{"compound": "orthorhombic K2PrCl5", "space_group": "Pnma, orthorhombic", "method": "r2SCAN+rVV10", "phonon contribution to the entropy (T = 50 K) [J/(mol K)]": 40.0, "phonon contribution to the entropy (T = 100 K) [J/(mol K)]": 115.2, "phonon contribution to the entropy (T = 200 K) [J/(mol K)]": 229.6, "phonon contribution to the entropy (T = 298 K) [J/(mol K)]": 304.8, "phonon contribution to the entropy (T = 600 K) [J/(mol K)]": 440.8, "phonon contribution to the entropy (T = 1000 K) [J/(mol K)]": 541.6}
{"compound": "BaY2S4", "space_group": "Cmcm", "method": "r2SCAN+rVV10", "phonon contribution to the entropy (T = 50 K) [J/(mol K)]": 23.1, "phonon contribution to the entropy (T = 100 K) [J/(mol K)]": 73.5, "phonon contribution to the entropy (T = 200 K) [J/(mol K)]": 162.4, "phonon contribution to the entropy (T = 298 K) [J/(mol K)]": 225.4, "phonon contribution to the entropy (T = 600 K) [J/(mol K)]": 342.3, "phonon contribution to the entropy (T = 1000 K) [J/(mol K)]": 430.5}
{"compound": "orthorhombic CaB5O7F3", "space_group": "Cmc2_1, orthorhombic", "method": "r²SCAN", "phonon contribution to the entropy (T = 50 K) [J/(mol K)]": 13, "phonon contribution to the entropy (T = 100 K) [J/(mol K)]": 50, "phonon contribution to the entropy (T = 200 K) [J/(mol K)]": 130, "phonon contribution to the entropy (T = 298 K) [J/(mol K)]": 205, "phonon contribution to the entropy (T = 600 K) [J/(mol K)]": 395, "phonon contribution to the entropy (T = 1000 K) [J/(mol K)]": 571}
{"compound": "molysite (ferric chloride) (FeCl3)", "method": "r2SCAN+U+rVV10", "phonon contribution to the entropy (T = 50 K) [J/(mol K)]": 13.6, "phonon contribution to the entropy (T = 100 K) [J/(mol K)]": 41.6, "phonon contribution to the entropy (T = 200 K) [J/(mol K)]": 91.6, "phonon contribution to the entropy (T = 298 K) [J/(mol K)]": 127.2, "phonon contribution to the entropy (T = 600 K) [J/(mol K)]": 194.0, "phonon contribution to the entropy (T = 1000 K) [J/(mol K)]": 244.4, "experiment": "standard entropy 34 cal/(mol K) (298.15 K)"}
{"compound": "rhombohedral Ti8C5", "space_group": "R-3m, rhombohedral", "method": "r²SCAN", "phonon contribution to the entropy (T = 50 K) [J/(mol K)]": 4, "phonon contribution to the entropy (T = 100 K) [J/(mol K)]": 30, "phonon contribution to the entropy (T = 200 K) [J/(mol K)]": 116, "phonon contribution to the entropy (T = 298 K) [J/(mol K)]": 199, "phonon contribution to the entropy (T = 600 K) [J/(mol K)]": 390, "phonon contribution to the entropy (T = 1000 K) [J/(mol K)]": 546}
{"compound": "monoclinic Ba6Te3Se2S", "space_group": "C2/m, monoclinic", "method": "r2SCAN+rVV10", "phonon contribution to the entropy (T = 50 K) [J/(mol K)]": 102, "phonon contribution to the entropy (T = 100 K) [J/(mol K)]": 252, "phonon contribution to the entropy (T = 200 K) [J/(mol K)]": 442, "phonon contribution to the entropy (T = 298 K) [J/(mol K)]": 558, "phonon contribution to the entropy (T = 600 K) [J/(mol K)]": 766, "phonon contribution to the entropy (T = 1000 K) [J/(mol K)]": 918}
{"compound": "cubic ZnBe3Te4", "space_group": "P-43m, cubic", "method": "r²SCAN", "phonon contribution to the entropy (T = 50 K) [J/(mol K)]": 30.4, "phonon contribution to the entropy (T = 100 K) [J/(mol K)]": 85.6, "phonon contribution to the entropy (T = 200 K) [J/(mol K)]": 174.4, "phonon contribution to the entropy (T = 298 K) [J/(mol K)]": 240.0, "phonon contribution to the entropy (T = 600 K) [J/(mol K)]": 368.8, "phonon contribution to the entropy (T = 1000 K) [J/(mol K)]": 468.8}
{"compound": "monoclinic Zn2VO4", "space_group": "C2/m, monoclinic", "method": "r2SCAN+U", "phonon contribution to the entropy (T = 50 K) [J/(mol K)]": 11.2, "phonon contribution to the entropy (T = 100 K) [J/(mol K)]": 37.8, "phonon contribution to the entropy (T = 200 K) [J/(mol K)]": 95.2, "phonon contribution to the entropy (T = 298 K) [J/(mol K)]": 144.2, "phonon contribution to the entropy (T = 600 K) [J/(mol K)]": 249.9, "phonon contribution to the entropy (T = 1000 K) [J/(mol K)]": 335.3}
{"compound": "monoclinic Zn2Si2As3P", "space_group": "C2, monoclinic", "method": "r²SCAN", "phonon contribution to the entropy (T = 50 K) [J/(mol K)]": 20.8, "phonon contribution to the entropy (T = 100 K) [J/(mol K)]": 68.0, "phonon contribution to the entropy (T = 200 K) [J/(mol K)]": 156.0, "phonon contribution to the entropy (T = 298 K) [J/(mol K)]": 222.4, "phonon contribution to the entropy (T = 600 K) [J/(mol K)]": 352.8, "phonon contribution to the entropy (T = 1000 K) [J/(mol K)]": 452.0}
{"compound": "trigonal cesium hexafluorotitanate (Cs2TiF6)", "space_group": "P-3m1, trigonal", "method": "r²SCAN", "phonon contribution to the entropy (T = 50 K) [J/(mol K)]": 49.5, "phonon contribution to the entropy (T = 100 K) [J/(mol K)]": 117.0, "phonon contribution to the entropy (T = 200 K) [J/(mol K)]": 219.6, "phonon contribution to the entropy (T = 298 K) [J/(mol K)]": 293.4, "phonon contribution to the entropy (T = 600 K) [J/(mol K)]": 437.4, "phonon contribution to the entropy (T = 1000 K) [J/(mol K)]": 549.0}
{"compound": "rhombohedral calcium uranate (CaUO4)", "method": "r²SCAN", "phonon contribution to the entropy (T = 50 K) [J/(mol K)]": 6.0, "phonon contribution to the entropy (T = 100 K) [J/(mol K)]": 26.4, "phonon contribution to the entropy (T = 200 K) [J/(mol K)]": 75.0, "phonon contribution to the entropy (T = 298 K) [J/(mol K)]": 117.0, "phonon contribution to the entropy (T = 600 K) [J/(mol K)]": 208.8, "phonon contribution to the entropy (T = 1000 K) [J/(mol K)]": 282.0, "experiment": "standard entropy 121.1 J/(mol K) (rhombohedral, 298.15 K, adiabatic calorimetry)"}
{"compound": "calcium metagermanate wollastonite (CaGeO3)", "space_group": "P-1, triclinic", "method": "r²SCAN", "phonon contribution to the entropy (T = 50 K) [J/(mol K)]": 6.5, "phonon contribution to the entropy (T = 100 K) [J/(mol K)]": 25.0, "phonon contribution to the entropy (T = 200 K) [J/(mol K)]": 66.0, "phonon contribution to the entropy (T = 298 K) [J/(mol K)]": 100.0, "phonon contribution to the entropy (T = 600 K) [J/(mol K)]": 173.5, "phonon contribution to the entropy (T = 1000 K) [J/(mol K)]": 234.0, "experiment": "standard entropy 87.4 J/(mol K) (triclinic, 298 K)"}
{"compound": "UO2(OH)2", "space_group": "Cmce", "method": "r2SCAN+rVV10", "phonon contribution to the entropy (T = 50 K) [J/(mol K)]": 10.5, "phonon contribution to the entropy (T = 100 K) [J/(mol K)]": 32.9, "phonon contribution to the entropy (T = 200 K) [J/(mol K)]": 78.4, "phonon contribution to the entropy (T = 298 K) [J/(mol K)]": 116.9, "phonon contribution to the entropy (T = 600 K) [J/(mol K)]": 203.7, "phonon contribution to the entropy (T = 1000 K) [J/(mol K)]": 278.6, "experiment": "standard entropy 128.1 J/(mol K) (α, orthorhombic, 298.15 K, adiabatic calorimetry)"}
{"compound": "Ag2SiSe3", "space_group": "P21/c", "method": "r²SCAN", "phonon contribution to the entropy (T = 50 K) [J/(mol K)]": 53.4, "phonon contribution to the entropy (T = 100 K) [J/(mol K)]": 113.4, "phonon contribution to the entropy (T = 200 K) [J/(mol K)]": 195.6, "phonon contribution to the entropy (T = 298 K) [J/(mol K)]": 249.6, "phonon contribution to the entropy (T = 600 K) [J/(mol K)]": 350.4, "phonon contribution to the entropy (T = 1000 K) [J/(mol K)]": 426.0}
{"compound": "K3Co2F7", "space_group": "C2", "method": "r2SCAN+U", "phonon contribution to the entropy (T = 50 K) [J/(mol K)]": 28, "phonon contribution to the entropy (T = 100 K) [J/(mol K)]": 106, "phonon contribution to the entropy (T = 200 K) [J/(mol K)]": 247, "phonon contribution to the entropy (T = 298 K) [J/(mol K)]": 349, "phonon contribution to the entropy (T = 600 K) [J/(mol K)]": 547, "phonon contribution to the entropy (T = 1000 K) [J/(mol K)]": 697}
{"compound": "tetragonal Al2SbO6", "space_group": "P4_2/mnm, tetragonal", "method": "r²SCAN", "phonon contribution to the entropy (T = 50 K) [J/(mol K)]": 3.6, "phonon contribution to the entropy (T = 100 K) [J/(mol K)]": 19.8, "phonon contribution to the entropy (T = 200 K) [J/(mol K)]": 72.9, "phonon contribution to the entropy (T = 298 K) [J/(mol K)]": 127.8, "phonon contribution to the entropy (T = 600 K) [J/(mol K)]": 256.5, "phonon contribution to the entropy (T = 1000 K) [J/(mol K)]": 364.5}
{"compound": "Ca2Si", "space_group": "Fm-3m", "method": "r²SCAN", "phonon contribution to the entropy (T = 50 K) [J/(mol K)]": 6.6, "phonon contribution to the entropy (T = 100 K) [J/(mol K)]": 28.2, "phonon contribution to the entropy (T = 200 K) [J/(mol K)]": 67.2, "phonon contribution to the entropy (T = 298 K) [J/(mol K)]": 94.2, "phonon contribution to the entropy (T = 600 K) [J/(mol K)]": 144.9, "phonon contribution to the entropy (T = 1000 K) [J/(mol K)]": 182.7}
{"compound": "trigonal AlSiAsS", "space_group": "P3m1, trigonal", "method": "r2SCAN+rVV10", "phonon contribution to the entropy (T = 50 K) [J/(mol K)]": 8.8, "phonon contribution to the entropy (T = 100 K) [J/(mol K)]": 28.8, "phonon contribution to the entropy (T = 200 K) [J/(mol K)]": 68.4, "phonon contribution to the entropy (T = 298 K) [J/(mol K)]": 100.0, "phonon contribution to the entropy (T = 600 K) [J/(mol K)]": 164.0, "phonon contribution to the entropy (T = 1000 K) [J/(mol K)]": 213.6}
{"compound": "MnCo6Al5", "space_group": "Cmmm", "method": "r²SCAN", "phonon contribution to the entropy (T = 50 K) [J/(mol K)]": 6, "phonon contribution to the entropy (T = 100 K) [J/(mol K)]": 48, "phonon contribution to the entropy (T = 200 K) [J/(mol K)]": 163, "phonon contribution to the entropy (T = 298 K) [J/(mol K)]": 259, "phonon contribution to the entropy (T = 600 K) [J/(mol K)]": 452, "phonon contribution to the entropy (T = 1000 K) [J/(mol K)]": 602}
{"compound": "monoclinic Pb2TeO5", "space_group": "C2/c, monoclinic", "method": "r²SCAN", "phonon contribution to the entropy (T = 50 K) [J/(mol K)]": 32.0, "phonon contribution to the entropy (T = 100 K) [J/(mol K)]": 77.6, "phonon contribution to the entropy (T = 200 K) [J/(mol K)]": 152.8, "phonon contribution to the entropy (T = 298 K) [J/(mol K)]": 212.8, "phonon contribution to the entropy (T = 600 K) [J/(mol K)]": 336.0, "phonon contribution to the entropy (T = 1000 K) [J/(mol K)]": 434.4}
{"compound": "MnIn2O4", "space_group": "Fd-3m", "method": "r2SCAN+U", "phonon contribution to the entropy (T = 50 K) [J/(mol K)]": 9.8, "phonon contribution to the entropy (T = 100 K) [J/(mol K)]": 35.7, "phonon contribution to the entropy (T = 200 K) [J/(mol K)]": 95.2, "phonon contribution to the entropy (T = 298 K) [J/(mol K)]": 146.3, "phonon contribution to the entropy (T = 600 K) [J/(mol K)]": 254.8, "phonon contribution to the entropy (T = 1000 K) [J/(mol K)]": 340.9}
{"compound": "orthorhombic tin monoxide (SnO)", "space_group": "Pmn2_1, orthorhombic", "method": "r2SCAN+rVV10", "phonon contribution to the entropy (T = 50 K) [J/(mol K)]": 8.4, "phonon contribution to the entropy (T = 100 K) [J/(mol K)]": 21.0, "phonon contribution to the entropy (T = 200 K) [J/(mol K)]": 41.8, "phonon contribution to the entropy (T = 298 K) [J/(mol K)]": 57.6, "phonon contribution to the entropy (T = 600 K) [J/(mol K)]": 89.4, "phonon contribution to the entropy (T = 1000 K) [J/(mol K)]": 114.2, "experiment": "SnO (P4/nmm): standard entropy 13.5 cal/(mol K) (single crystal, 298 K)"}
{"compound": "triclinic V2OF5", "space_group": "P1, triclinic", "method": "r2SCAN+U", "phonon contribution to the entropy (T = 100 K) [J/(mol K)]": 37.6, "phonon contribution to the entropy (T = 200 K) [J/(mol K)]": 106.4, "phonon contribution to the entropy (T = 298 K) [J/(mol K)]": 164.8, "phonon contribution to the entropy (T = 600 K) [J/(mol K)]": 288.0, "phonon contribution to the entropy (T = 1000 K) [J/(mol K)]": 385.6}
{"compound": "Ag2FeGeS4", "space_group": "I-4", "method": "r²SCAN", "phonon contribution to the entropy (T = 50 K) [J/(mol K)]": 48.0, "phonon contribution to the entropy (T = 100 K) [J/(mol K)]": 108.8, "phonon contribution to the entropy (T = 200 K) [J/(mol K)]": 206.4, "phonon contribution to the entropy (T = 298 K) [J/(mol K)]": 276.0, "phonon contribution to the entropy (T = 600 K) [J/(mol K)]": 408.8, "phonon contribution to the entropy (T = 1000 K) [J/(mol K)]": 509.6}
{"compound": "CuIn2SeS3", "space_group": "P1", "method": "r²SCAN", "phonon contribution to the entropy (T = 50 K) [J/(mol K)]": 39.2, "phonon contribution to the entropy (T = 100 K) [J/(mol K)]": 95.9, "phonon contribution to the entropy (T = 200 K) [J/(mol K)]": 186.2, "phonon contribution to the entropy (T = 298 K) [J/(mol K)]": 249.2, "phonon contribution to the entropy (T = 600 K) [J/(mol K)]": 366.1, "phonon contribution to the entropy (T = 1000 K) [J/(mol K)]": 454.3}
{"compound": "orthorhombic cesium lead bromide (CsPbBr3)", "method": "r2SCAN+rVV10", "phonon contribution to the entropy (T = 50 K) [J/(mol K)]": 68.0, "phonon contribution to the entropy (T = 100 K) [J/(mol K)]": 138.0, "phonon contribution to the entropy (T = 200 K) [J/(mol K)]": 219.5, "phonon contribution to the entropy (T = 298 K) [J/(mol K)]": 268.5, "phonon contribution to the entropy (T = 600 K) [J/(mol K)]": 355.0, "phonon contribution to the entropy (T = 1000 K) [J/(mol K)]": 418.5}
{"compound": "rhombohedral CaRuF6", "space_group": "R-3, rhombohedral", "method": "r²SCAN", "phonon contribution to the entropy (T = 50 K) [J/(mol K)]": 25.6, "phonon contribution to the entropy (T = 100 K) [J/(mol K)]": 68.8, "phonon contribution to the entropy (T = 200 K) [J/(mol K)]": 148.8, "phonon contribution to the entropy (T = 298 K) [J/(mol K)]": 211.2, "phonon contribution to the entropy (T = 600 K) [J/(mol K)]": 337.6, "phonon contribution to the entropy (T = 1000 K) [J/(mol K)]": 436.0}
{"compound": "monoclinic zinc molybdate (ZnMoO4)", "space_group": "P2_1/c, monoclinic", "method": "r²SCAN", "phonon contribution to the entropy (T = 50 K) [J/(mol K)]": 13.2, "phonon contribution to the entropy (T = 100 K) [J/(mol K)]": 40.8, "phonon contribution to the entropy (T = 200 K) [J/(mol K)]": 93.0, "phonon contribution to the entropy (T = 298 K) [J/(mol K)]": 134.4, "phonon contribution to the entropy (T = 600 K) [J/(mol K)]": 222.0, "phonon contribution to the entropy (T = 1000 K) [J/(mol K)]": 294.0, "experiment": "ZnMoO4 (P-1): standard entropy 133.72 J/(mol K)"}
{"compound": "rhombohedral Sr2MgPtO6", "space_group": "R-3, rhombohedral", "method": "r²SCAN", "phonon contribution to the entropy (T = 50 K) [J/(mol K)]": 19, "phonon contribution to the entropy (T = 100 K) [J/(mol K)]": 65, "phonon contribution to the entropy (T = 200 K) [J/(mol K)]": 155, "phonon contribution to the entropy (T = 298 K) [J/(mol K)]": 228, "phonon contribution to the entropy (T = 600 K) [J/(mol K)]": 382, "phonon contribution to the entropy (T = 1000 K) [J/(mol K)]": 505}
{"compound": "rhombohedral YWN3", "space_group": "R3c, rhombohedral", "method": "r²SCAN", "phonon contribution to the entropy (T = 50 K) [J/(mol K)]": 7.5, "phonon contribution to the entropy (T = 100 K) [J/(mol K)]": 27.0, "phonon contribution to the entropy (T = 200 K) [J/(mol K)]": 67.0, "phonon contribution to the entropy (T = 298 K) [J/(mol K)]": 100.5, "phonon contribution to the entropy (T = 600 K) [J/(mol K)]": 174.0, "phonon contribution to the entropy (T = 1000 K) [J/(mol K)]": 234.5}
{"compound": "monoclinic (H3O)2ZrF6", "space_group": "C2/c, monoclinic", "method": "r2SCAN+rVV10", "phonon contribution to the entropy (T = 50 K) [J/(mol K)]": 18, "phonon contribution to the entropy (T = 100 K) [J/(mol K)]": 58, "phonon contribution to the entropy (T = 200 K) [J/(mol K)]": 147, "phonon contribution to the entropy (T = 298 K) [J/(mol K)]": 224, "phonon contribution to the entropy (T = 600 K) [J/(mol K)]": 394, "phonon contribution to the entropy (T = 1000 K) [J/(mol K)]": 544}
{"compound": "TaRhGe", "space_group": "Pnma", "method": "r²SCAN", "phonon contribution to the entropy (T = 50 K) [J/(mol K)]": 8.7, "phonon contribution to the entropy (T = 100 K) [J/(mol K)]": 31.5, "phonon contribution to the entropy (T = 200 K) [J/(mol K)]": 70.8, "phonon contribution to the entropy (T = 298 K) [J/(mol K)]": 97.8, "phonon contribution to the entropy (T = 600 K) [J/(mol K)]": 148.2, "phonon contribution to the entropy (T = 1000 K) [J/(mol K)]": 186.0}